ZnCu$_{2}$O$_{4}$ (I4$_{1}$/amd, #141); r²SCAN; Bader volume averaged over Cu sites: 8.6 Å^3; Bader volume averaged over Zn sites: 10.7 Å^3; Bader volume averaged over O sites: 12.1 Å^3
ZrTi2Au (Ama2); r²SCAN; Bader volume averaged over Zr sites: 17.0 Å^3; Bader volume averaged over Ti sites: 13.3 Å^3; Bader volume averaged over Au sites: 28.6 Å^3
InPd$_{2}$ (Pnma, #62); r²SCAN; Bader volume averaged over Pd sites: 17.2 Å^3; Bader volume averaged over In sites: 15.1 Å^3
RhGa (P213); r²SCAN; Bader volume averaged over Rh sites: 16.5 Å^3; Bader volume averaged over Ga sites: 11.6 Å^3
PtMnLi$_{3}$O$_{6}$ (C2, #5); r²SCAN; Bader volume averaged over Li sites: 3.0 Å^3; Bader volume averaged over Mn sites: 6.5 Å^3; Bader volume averaged over Pt sites: 11.8 Å^3; Bader volume averaged over O sites: 13.1 Å^3
RhCoTeO$_{6}$ (P$\bar{3}$1c, #163); r²SCAN+U; Bader volume averaged over Co sites: 9.4 Å^3; Bader volume averaged over Rh sites: 10.9 Å^3; Bader volume averaged over Te sites: 8.8 Å^3; Bader volume averaged over O sites: 11.7 Å^3
In$_{2}$Rh$_{2}$Y (P2$_{1}$/m, #11); r²SCAN; Bader volume averaged over Y sites: 15.7 Å^3; Bader volume averaged over Rh sites: 22.7 Å^3; Bader volume averaged over In sites: 20.7 Å^3
Ca$_{3}$Ge$_{4}$ (P6$_{3}$/m, #176); r²SCAN; Bader volume averaged over Ca sites: 14.9 Å^3; Bader volume averaged over Ge sites: 30.4 Å^3
Ga$_{9}$Ir$_{3}$Sc$_{2}$ (Cmcm, #63); r²SCAN; Bader volume averaged over Sc sites: 11.7 Å^3; Bader volume averaged over Ir sites: 22.4 Å^3; Bader volume averaged over Ga sites: 14.6 Å^3
Ir$_{4}$RhCr$_{3}$ (I4/mmm, #139); r²SCAN; Bader volume averaged over Cr sites: 9.4 Å^3; Bader volume averaged over Rh sites: 13.9 Å^3; Bader volume averaged over Ir sites: 16.8 Å^3
NiPdVSe4 (Imma); r²SCAN; Bader volume averaged over Ni sites: 11.0 Å^3; Bader volume averaged over Pd sites: 21.2 Å^3; Bader volume averaged over V sites: 10.3 Å^3; Bader volume averaged over Se sites: 24.0 Å^3
MnNaCsBr$_{4}$ (P2$_{1}$/m, #11); r²SCAN+U+rVV10; Bader volume averaged over Cs sites: 39.1 Å^3; Bader volume averaged over Na sites: 10.5 Å^3; Bader volume averaged over Mn sites: 14.4 Å^3; Bader volume averaged over Br sites: 42.4 Å^3
Zn$_{4}$AuCu$_{4}$ (I4/mmm, #139); r²SCAN; Bader volume averaged over Cu sites: 12.3 Å^3; Bader volume averaged over Au sites: 18.8 Å^3; Bader volume averaged over Zn sites: 12.6 Å^3
GeNb$_{2}$Se$_{4}$ (P2$_{1}$/c, #14); r²SCAN+rVV10; Bader volume averaged over Ge sites: 16.0 Å^3; Bader volume averaged over Nb sites: 13.5 Å^3; Bader volume averaged over Se sites: 28.0 Å^3
Mn$_{2}$CuRbCl$_{8}$ (P$\bar{3}$, #147); r²SCAN+U+rVV10; Bader volume averaged over Rb sites: 27.6 Å^3; Bader volume averaged over Cu sites: 9.6 Å^3; Bader volume averaged over Mn sites: 13.2 Å^3; Bader volume averaged over Cl sites: 28.6 Å^3
Al$_{2}$MnCr$_{2}$Mo (P4mm, #99); r²SCAN; Bader volume averaged over Mo sites: 19.2 Å^3; Bader volume averaged over Cr sites: 14.3 Å^3; Bader volume averaged over Mn sites: 13.7 Å^3; Bader volume averaged over Al sites: 11.1 Å^3
Cs6ZnS4 (cesium zinc sulfide) (No. 186); r²SCAN+rVV10; Bader volume averaged over Cs sites: 37.7 Å^3; Bader volume averaged over Zn sites: 13.8 Å^3; Bader volume averaged over S sites: 36.0 Å^3
NiGaAm3S7 (P63); r²SCAN; Bader volume averaged over Ni sites: 10.4 Å^3; Bader volume averaged over Ga sites: 11.7 Å^3; Bader volume averaged over Am sites: 19.9 Å^3; Bader volume averaged over S sites: 25.1 Å^3
C$_{11}$H$_{15}$N$_{3}$O$_{3}$S (P$\bar{1}$, #2); r²SCAN+rVV10; Bader volume averaged over C sites: 9.9 Å^3; Bader volume averaged over H sites: 5.7 Å^3; Bader volume averaged over O sites: 16.7 Å^3; Bader volume averaged over N sites: 12.9 Å^3; Bader volume averaged over S sites: 5.7 Å^3
cubic Laves phase Pt$_{2}$Eu; r²SCAN; Bader volume averaged over Eu sites: 17.6 Å^3; Bader volume averaged over Pt sites: 20.2 Å^3
TaCuFr$_{2}$S$_{4}$ (Fddd, #70); r²SCAN+rVV10; Bader volume averaged over Fr sites: 42.5 Å^3; Bader volume averaged over Cu sites: 13.8 Å^3; Bader volume averaged over Ta sites: 14.3 Å^3; Bader volume averaged over S sites: 33.7 Å^3
Sn$_{3}$InCa$_{3}$ (C2/m, #12); r²SCAN; Bader volume averaged over Ca sites: 16.2 Å^3; Bader volume averaged over In sites: 30.9 Å^3; Bader volume averaged over Sn sites: 42.0 Å^3
C$_{4}$H$_{8}$MoNO$_{3}$S$_{2}$ (P2$_{1}$, #4); r²SCAN+rVV10; Bader volume averaged over N sites: 11.6 Å^3; Bader volume averaged over H sites: 5.7 Å^3; Bader volume averaged over Mo sites: 12.7 Å^3; Bader volume averaged over C sites: 7.3 Å^3; Bader volume averaged over O sites: 16.8 Å^3; Bader volume averaged over S sites: 29.6 Å^3
PtLiRb$_{3}$O$_{4}$ (C2/c, #15); r²SCAN; Bader volume averaged over Rb sites: 24.6 Å^3; Bader volume averaged over Li sites: 2.9 Å^3; Bader volume averaged over Pt sites: 19.6 Å^3; Bader volume averaged over O sites: 16.3 Å^3